formula; space group; method; remark; result
rhombohedral RbBS2; R-3c, no. 167; r²SCAN; -; "unit cell volume (hexagonal axes, Z = 18) 1986 Å³; volume per atom 27.58 Å³"
monoclinic In2AlBNP3; Cm, no. 8; GGA-PBEsol; -; unit cell volume (Z = 2) 282.8 Å³
rhombohedral BiGeTe3; R-3, no. 148; r²SCAN+rVV10; -; unit cell volume (hexagonal axes, Z = 6) 1022 Å³
Ni3TeO6; R3; SevenNet-0 (machine-learned potential); not the ground state; "unit cell volume (hexagonal axes) 322.3 Å³; number of atoms in the cell 30; volume per atom 10.74 Å³"